Simulation summary

Crystal & Space group & System & Functional & Remark & Result \\
\hline
NbTeI3 & #13 & - & r2SCAN+rVV10 & - & cell volume per atom 36 Å3/atom \\
Ga2AsP (100) [zincblende (110)] on a SiO2 (100) (P41212) substrate & - & - & r2SCAN+rVV10 & - & shortest interatomic distance across the interface 1.66 angstrom \\
LaRhAl4Si2 & #123 & - & DFT-r2SCAN & - & room-temperature resistivity 34 micro-ohm cm \\
Lu6MnIn5O18 & Cm & - & r2SCANh & the magnetic order is undecided & maximum local moment m_max 3.28 Bohr magnetons; magnetization 0.12 T; E(lowest non-FM order) − E(FM) 0.0 meV per magnetic atom \\
CaTiSb(PO4)3 & #161 & - & DFT-r2SCAN & - & electron mass m* in the basal (ab) plane 23 m0; me* along c 18 m0 \\
half-Heusler titanium cobalt antimonide & - & Va_Ti & r2SCAN with HSE06 band edges & - & (-1/-3) thermodynamic transition level above the valence band edge 0.95 eV; (-1/-3) thermodynamic transition level below the conduction band edge 0.46 eV; (-3/-4) thermodynamic transition level above the valence band edge 1.03 eV; (-3/-4) thermodynamic transition level below the conduction band edge 0.38 eV \\
Ba8RhAu2Zn & #10 & - & DFT-r2SCAN & - & net magnetic moment μ 0.0 μ_B/atom \\
LaZn5 (10-10) on an AlInN2 (010) [wurtzite (10-10)] substrate & - & - & r2SCAN+rVV10 & - & shortest interatomic distance across the interface 2.30 angstrom; interface dipole -1.17 eV \\
Cs2UBr5Cl & I4mm & - & r2SCAN+U & - & principal EFG component Vzz at the Cs site 0.83 ×10²¹ V/m²; ηQ(Cs) 0.06; Cs quadrupolar coupling constant CQ (absolute value) 0.069 MHz; highest zero-field quadrupole resonance frequency of the Cs nuclei 0.015 MHz; principal EFG component Vzz at the Cl site 2.20 ×10²¹ V/m²; ηQ(Cl) 0.03 \\
Li8ReO6 & #148 & - & DFT-r2SCAN & - & hull distance 50 meV atom⁻¹; crystal binding energy relative to isolated atoms 4.43 eV per atom; ρ 4.43 g/cm^3; E_form (SOC) -1.945 eV per atom \\
GaAlSb2 & #122 & Si_Al & r2SCAN+rVV10 with HSE06 band edges & - & zero-phonon line for hole capture in charge state -1 1.14 eV \\
Al5C3N & #194 & - & r2SCAN + spin-orbit coupling & - & intrinsic σ/τ at 900 K 0.00017 ×10¹⁸ per Ω m s \\
C28H28Cl2Sn2 & #2 & - & r2SCAN+rVV10 shifted to the HSE06 gap & - & long-wavelength refractive index 1.79; ε∞ 3.19; index of refraction at 589 nm 1.83; long-wavelength refractive-index anisotropy 0.142; 589 nm birefringence 0.156; reciprocal dispersive power 25 \\
YAuSnS3 & #63 & - & DFT-r2SCAN & - & hole effective mass along b 0.24 m0; m*h,a 0.35 m0; c-axis hole effective mass 1.9 m0 \\
FeRh4Si2 (10-11) & #166 & 3.5 Å thin film & vdW-DF-C09 & doubtful: it includes the strain energy of another functional's geometry & surface energy γ 2.6 J m⁻² \\
BaSrPtZn & R3m & - & r2SCAN+rVV10 & - & area-normalized exfoliation energy 39.1 meV/Å²; energy cost per atom of exfoliating a layer 167 meV atom⁻¹; N(EF) of the monolayer 0.83 per eV per atom; vacuum level shift ΔE_vac across the layer 0.10 eV; single-layer total magnetization 0.19 μB per formula unit \\